Calculations on IrNiPtV (Pmmm, No. 47) with HSE06 yield a DOS near EF (about ±0.2 eV) of 0.286 states/eV per atom, a spin polarization near the Fermi level of 6.95 % and a largest on-site spin moment of 1.148 μB.

With PBEsol, we obtain for RhY2Zn6 (P-3m1, No. 164) a DOS near EF (about ±0.2 eV) of 0.591 states/eV per atom, a G_VRH of 25.47 GPa, an E_VRH of 70.25 GPa, an elastic stiffness constant C11 of 142.1 GPa, an elastic stiffness constant C12 of 62.29 GPa and an elastic stiffness constant C13 of 82.80 GPa.

Calculations on a (100)-oriented surface of Ga2Ni5Pt2 (C2/m, No. 12) (10.5 Å thick film) with BLYP yield a DOS near EF (about ±0.2 eV) of 1.310 states/eV per atom.

Calculations on CInNbTa (P-6m2, No. 187) with r2SCAN+SOC yield a DOS near EF (about ±0.2 eV) of 0.411 states/eV per atom.

Calculations on a (110)-oriented surface of As4Sc5Se (I4/m, No. 87) (12.1 Å thick film) with LDA yield a DOS near EF (about ±0.2 eV) of 0.232 states/eV per atom.

Calculations on La3MgRu (Pm-3m, No. 221) (+1% biaxial strain in (001), no Poisson relaxation) with MS1 yield a DOS near EF (about ±0.2 eV) of 0.920 states/eV per atom, a strain energy per atom of 1.820 meV atom⁻¹ and an average of the two in-plane principal stresses (tension taken as positive) of 0.968 GPa.

With r2SCAN, we obtain for layered perovskite MoO4Sr2 a DOS near EF (about ±0.2 eV) of 0.344 states/eV per atom.

With r2SCAN, we obtain for SrAu4As4 (I4/m) a DOS near EF (about ±0.2 eV) of 0.221 states/eV per atom.

Calculations on BaRhZn2 (R3m, No. 160) (using the BaRhCu2 cell parameters) with LDA yield a DOS near EF (about ±0.2 eV) of 0.451 states/eV per atom and an average Fermi velocity of 4.309 10⁵ m/s.

Calculations on Ir3In4 (R-3m) with MGGAC yield a DOS near EF (about ±0.2 eV) of 0.450 states/eV per atom.

With r2SCAN+rVV10, we obtain for CoPt3 (P4/nmm, No. 129) a DOS near EF (about ±0.2 eV) of 1.227 states/eV per atom and a spin polarization near the Fermi level of -31.34 %.

With LDA, we obtain for Pd5Pt (P-62m, No. 189) (using the PtAg5 cell parameters) a DOS near EF (about ±0.2 eV) of 2.658 states/eV per atom.

Calculations on a (100)-oriented surface of AlCoTi (I4mm, No. 107) (4.2 Å thick film) with PBEsol yield a DOS near EF (about ±0.2 eV) of 0.955 states/eV per atom, a spin polarization near the Fermi level of -16.27 % and a largest on-site spin moment of 0.937 μB.

With PBEsol, we obtain for rutile VO2 (P42/mnm) (at 4.5 GPa) a DOS near EF (about ±0.2 eV) of 0.499 states/eV per atom, a spin polarization near the Fermi level of 76.13 % and a largest on-site spin moment of 0.841 μB.

Calculations on a (100)-oriented surface of Ag5InSr (I-4m2, No. 119) (7.2 Å thick film) with HSE06 yield a DOS near EF (about ±0.2 eV) of 0.298 states/eV per atom.

Calculations on a (010)-oriented surface of BaPtZn3 (Cmc2_1, No. 36) (6.0 Å thick film) with HSE06 yield a DOS near EF (about ±0.2 eV) of 0.524 states/eV per atom.

Calculations on CoGaGe (F-43m, No. 216) with r2SCAN+rVV10 yield a DOS near EF (about ±0.2 eV) of 0.615 states/eV per atom, an average Fermi velocity of 6.181 10⁵ m/s, a Drude plasma energy ħω_p averaged over directions of 6.780 eV and a ρ0λ averaged over transport directions of 7.151 10⁻¹⁶ Ω m².

Measurements on unstrained CuFeS2 (chalcopyrite, I-42d) find an ordered moment of 3.9 μB (for Fe). Calculations on CuFeS2 (I-4) (+4.5% uniaxial strain along [001]) with PBEsol yield a DOS near EF (about ±0.2 eV) of 0.349 states/eV per atom, a largest on-site spin moment of 2.782 μB, a strain energy per atom of 4.441 meV atom⁻¹ and a uniaxial stress (+ tensile, − compressive) of 1.958 GPa.

Calculations on NbTaV (Imma, No. 74) (under +3% shear between [100] and [001]) with PBEsol yield a DOS near EF (about ±0.2 eV) of 1.259 states/eV per atom, a strain energy per atom of 2.464 meV atom⁻¹ and a tangential stress of 1.541 GPa.

With HSE12s, we obtain for a (11-20)-oriented surface of CoGePt (P3m1, No. 156) (8.1 Å thick film) a DOS near EF (about ±0.2 eV) of 0.304 states/eV per atom, a spin polarization near the Fermi level of -22.79 % and a largest on-site spin moment of 2.440 μB.

Calculations on Al6Cu3Mo (P3m1, No. 156) with PBEsol yield a DOS near EF (about ±0.2 eV) of 0.367 states/eV per atom.

Calculations on AsLuNi (P6_3/mmc, No. 194) with LDA (remark: doubtful) yield a DOS near EF (about ±0.2 eV) of 0.365 states/eV per atom.

Calculations on Al2Cu4Y (I4/mmm, No. 139) with r2SCAN+SOC yield a DOS near EF (about ±0.2 eV) of 0.364 states/eV per atom.

Calculations on A15 SnTa3 (P = 8 GPa) with r2SCAN yield a DOS near EF (about ±0.2 eV) of 1.053 states/eV per atom.